## NaCuO (I4/mmm), at 300 kelvin
r2SCAN meta-GGA results
frequency below which heat is carried in 100 nm grains (50%): 69 cm-1
frequency below which heat is carried in 100 nm grains (90%): 188 cm-1